Q: What does TASK give for Sr3Ga2O6 (I4/mmm, No. 139)?
A: The hole mass (harmonic mean over directions) is 1.121 m_e.

Q: What does r²SCAN give for WMnB (Pmma, No. 51)?
A: The plasma frequency is 2.30 eV, the rms Fermi velocity is 2.19 ×10⁵ m/s, the resistivity times mean free path is 22.5 ×10⁻¹⁶ Ω m², the lowest plasma frequency is 2.15 eV, the highest plasma frequency is 2.46 eV and the resistivity times mean free path along best axis is 19.2 ×10⁻¹⁶ Ω m².

Task: estimate the r2SCAN shifted to the HSE06 gap result for YAgHfS4 (Imma, No. 74).
Answer: refractive index at 589 nm (along a) 2.88, refractive index at 589 nm (along b) 2.89 and refractive index at 589 nm (along c) 2.87

Task: estimate the a dielectric-dependent hybrid + SOC result for AgTaO3/KTaO3 on KTaO3(001) (remark: this method failed a lab check: barrier for electrons).
Answer: electron barrier from the first layer into the second -0.149 eV